We ran HSE06 on Te (Cmmm) and found that its calculated Eg (with SOC) is 0.00 eV. As measured, Te (P3121) has a band gap of 0.33 eV (298 K).